First-principles data

Q: What does r2SCAN give for InGeTe3 [R-3, No. 148]?
A: The volume of the conventional unit cell (hexagonal axes) is 1004 Å³, the number of formula units Z is 6 and the volume per atom is 33.45 Å³.

Task: estimate the PBE result for SrPd5 [P6/mmm, No. 191].
Answer: conventional cell volume 114.7 Å³, number of formula units Z 1 and volume per atom 19.12 Å³

Q: What does LDA give for Cd3HgSe2Te2 [Pmm2]?
A: The unit-cell volume is 242.4 Å³ and the number of formula units Z is 1.

Q: What does r2SCAN give for Mn2GeSe4 [I-42m, No. 121] (remark: doubtful: it relaxed to a cell whose proportions differ from the given one's by over 8%)?
A: The volume of the unit cell (14 atoms) is 369.2 Å³.

Q: What does HSE06 give for Al5N2AsSb2 [R3m, No. 160]?
A: The unit-cell volume (hexagonal axes) is 547.8 Å³ and the number of atoms in the cell is 30.

Q: What does r2SCAN+rVV10 give for TiV3 [P4/nmm]?
A: The cell volume V is 113.1 Å³ and the number of atoms in the cell is 8.

Task: estimate the r2SCAN+rVV10 result for SnGeTe2 [R3m, No. 160].
Answer: conventional cell volume (hexagonal axes) 374.6 Å³, number of formula units Z 3 and volume per atom 31.22 Å³

Task: estimate the r2SCAN result for SrV2O4Se2 [P2_1, No. 4].
Answer: unit cell volume (Z = 8) 1226 Å³

Task: estimate the r2SCAN result for Cs3ClBr2 [P-3m1, No. 164].
Answer: conventional cell volume (Z = 1) 281.2 Å³

Q: What does PET-OMat-S (machine-learned potential) give for Sn2Pb5Si [P3m1, No. 156]?
A: The unit cell volume (8 atoms) is 307.4 Å³.

Task: estimate the PET-MAD-S 1.6 (machine-learned potential) result for Sn2GeSi3N8 [R3m].
Answer: unit-cell volume (hexagonal axes) 424.1 Å³ and number of atoms in the cell 42

Q: What does PET-OMat-S (machine-learned potential) give for TiNi4Si5 [P4/mmm, No. 123]?
A: The volume of the conventional unit cell (Z = 1) is 118.8 Å³ and the volume per atom is 11.88 Å³.

Task: estimate the MACE-MPA-0 (machine-learned potential) result for Ti5FeN6 [C2/m] (remark: not the ground state).
Answer: volume of the unit cell 224.2 Å³ and number of formula units Z 2

Q: What does r2SCAN give for Pa2Ru3Os3B4 [P6/mmm, No. 191]?
A: The cell volume is 158.2 Å³, the number of atoms in the cell is 12 and the volume per atom is 13.18 Å³.

Q: What does r2SCAN give for MgAgInSn [P3m1, No. 156]?
A: The cell volume V (4 atoms) is 97.92 Å³ and the volume per atom is 24.48 Å³.

Task: estimate the r2SCAN+U result for Li2CoTeO6 [P1, No. 1].
Answer: unit cell volume (Z = 1) 101.4 Å³

Q: What does GAM give for ordered W0.5Mo0.5 [Fd-3m, No. 227]?
A: The volume of the conventional unit cell (16 atoms) is 253.2 Å³.

Q: What does PET-OMat-S (machine-learned potential) give for W4Pt3 [I4mm]?
A: The conventional cell volume is 222.0 Å³, the number of formula units Z is 2 and the volume per atom is 15.86 Å³.

Q: What does PET-OMAD-S (machine-learned potential) give for CdSnBi2 [I-42d, No. 122]?
A: The cell volume (16 atoms) is 598.4 Å³.

Q: What does PBEsol give for In3GaP4 [R-3m, No. 166]?
A: The unit-cell volume (hexagonal axes) is 464.4 Å³ and the number of formula units Z is 3.

Q: What does PET-OMAD-S (machine-learned potential) give for Si4C3Ge [Amm2, No. 38]?
A: The unit cell volume is 201.7 Å³, the number of formula units Z is 2 and the volume per atom is 12.60 Å³.

Task: estimate the r2SCAN+rVV10 result for RbYBe2Br8 [R-3, No. 148].
Answer: unit cell volume (hexagonal axes) 1040 Å³ and number of atoms in the cell 36

Task: estimate the r2SCAN+rVV10 result for NaCaYCl6 [R3, No. 146].
Answer: unit cell volume (hexagonal axes) 744.1 Å³ and number of formula units Z 3

Task: estimate the HSE06 result for K2SBr5Cl [I4mm, No. 107].
Answer: conventional cell volume (18 atoms) 554.6 Å³